First-principles data

Ti3Nb2 (I4/mmm)
functional: DFT-r2SCAN
energy above hull: 78 meV/atom
cohesive energy: 5.31 eV/atom
states at Fermi level: 1.21 per eV per atom
unenhanced Sommerfeld coefficient: 14.25 mJ/(mol K²)
density: 6.16 g/cm³

AuCu2Pt (Fm-3m)
functional: DFT-r2SCAN
energy above hull: 28 meV/atom
cohesive energy: 4.33 eV/atom
states at Fermi level: 0.31 per eV per atom
unenhanced Sommerfeld coefficient: 2.96 mJ/(mol K²)
density: 15.54 g/cm³
formation energy with spin-orbit coupling: -0.103 eV/atom

TiLaSiGe2 (I-4m2)
functional: PBEsol+DMFT
electronic heat capacity coefficient γ: 6.695 mJ/(mol K²)

ZnHf2B2 (Cmmm)
functional: DFT-r2SCAN
energy above hull: 0.0 meV/atom
cohesive energy: 6.06 eV/atom
states at Fermi level: 0.19 per eV per atom
unenhanced Sommerfeld coefficient: 2.20 mJ/(mol K²)
density: 11.35 g/cm³
formation energy with spin-orbit coupling: -0.748 eV/atom

Bi6Pd5 (Immm)
functional: DFT-r2SCAN
energy above hull: 114 meV/atom
cohesive energy: 3.27 eV/atom
states at Fermi level: 0.42 per eV per atom
unenhanced Sommerfeld coefficient: 10.8 mJ/(mol K²)
density: 11.79 g/cm³
formation energy with spin-orbit coupling: -0.100 eV/atom

ordered Hf0.25Ti0.75C (Pm-3m)
functional: DFT-r2SCAN
volume at 300 K: 10.90 Å³/atom
density at 300 K: 7.05 g/cm³
static bulk modulus: 252 GPa
bulk modulus at 0 K: 247 GPa
bulk modulus at 300 K: 244 GPa
heat capacity at constant pressure at 300 K: 36.2 J/(mol K)

AgAu14Al (P4/mmm)
functional: DFT-r2SCAN
energy above hull: 16 meV/atom
cohesive energy: 3.46 eV/atom
states at Fermi level: 0.32 per eV per atom
unenhanced Sommerfeld coefficient: 12.0 mJ/(mol K²)
density: 17.33 g/cm³
formation energy with spin-orbit coupling: -0.068 eV/atom

Ge5Se6 (C2/m)
functional: DFT-r2SCAN
energy above hull: 113 meV/atom
cohesive energy: 3.29 eV/atom
states at Fermi level: 0.38 per eV per atom
unenhanced Sommerfeld coefficient: 9.9 mJ/(mol K²)
density: 5.54 g/cm³

GaPdLaGe2 (I-4m2)
functional: DFT-r2SCAN
energy above hull: 55 meV/atom
cohesive energy: 4.42 eV/atom
states at Fermi level: 0.22 per eV per atom
unenhanced Sommerfeld coefficient: 2.60 mJ/(mol K²)
density: 7.68 g/cm³

InNi21B20 (Pm-3m)
functional: DFT-r2SCAN
isochoric heat capacity (50 K): 122 J/(mol K)
isochoric heat capacity (100 K): 340 J/(mol K)
isochoric heat capacity (200 K): 613 J/(mol K)
isochoric heat capacity (298 K): 773 J/(mol K)
isochoric heat capacity (600 K): 958 J/(mol K)
isochoric heat capacity (1000 K): 1012 J/(mol K)

Mo3Ti4 (Cm), at a pressure of 15 GPa
functional: PBEsol+DMFT
electronic heat capacity coefficient γ: 22.736 mJ/(mol K²)

AlGa2Pd6 (P4_2/mnm)
functional: DFT-r2SCAN
energy above hull: 44 meV/atom
cohesive energy: 4.43 eV/atom
states at Fermi level: 0.31 per eV per atom
unenhanced Sommerfeld coefficient: 6.57 mJ/(mol K²)
density: 10.28 g/cm³